DFT results

| Crystal | Space group | Functional | Real part of the relative permittivity at 633 nm | Imaginary part of the dielectric function at 633 nm |
|---|---|---|---|---|
| Al10Nb | Fd-3m | r2SCAN meta-GGA | -6.8 | 33 |